DFT results

Within DFT-r2SCAN, the (001) surface of Ag2CuP4O12 [C2/c] (ending in O over O and P) is found to have an O surface-atom displacement along the outward normal, referenced to the slab center of -0.11 Å.

Within DFT-r2SCAN, rhombohedral Lu6WO12 [R-3] (for T = 300 K) is found to have a lattice contribution to the thermal conductivity along a within one grain of size 100 nm of 2.5 W/m·K, a κL along b in a single 100 nm grain of 2.5 W/m·K and a lattice contribution to the thermal conductivity along c within one grain of size 100 nm of 3.3 W/m·K.

orthorhombic ZrAt2Br [Cmcm] was studied in r²SCAN+rVV10, where its visible light transmittance of a 10 nm film equals 84 %, its bandwidth of hyperbolic dispersion equals 1.14 eV and its mean interband ε″ (800–2500 nm) equals 0.77.

A neutral Te-on-Au antisite in Co2AuTe4 [I41/amd] (28-atom cell) was studied in PBEsol+DMFT, where its largest paramagnetic-state d-shell local moment at long times equals 0.099 μB and its largest equal-time local magnetic moment of any d shell equals 1.325 μB.